First-principles data

r2SCAN run on VNi2B4 (Immm) finished: V 3d projected DOS at the Fermi level (states/eV per V atom) = 0.86, Ni 3d projected DOS at the Fermi level (states/eV per Ni atom) = 0.86, B 2p projected DOS at the Fermi level (states/eV per B atom) = 0.19
a learned potential run on glassy Se0.6Sb0.23As0.17 (remark: the network and its density may be an artifact of the potential) finished: mass density (ρ) = 4.779 g/cc, number density = 32.655 atoms/nm³, mean coordination number ⟨r⟩ = 2.509